Crystal	Symmetry	Functional	L* (CIELAB colour)	a* value	Colour coordinate b*	Chroma C*
trigonal Pd-Pt-Bi compound Pd2PtBi6	P-31m, no. 162	r2SCAN+rVV10	87	-1	0.00	1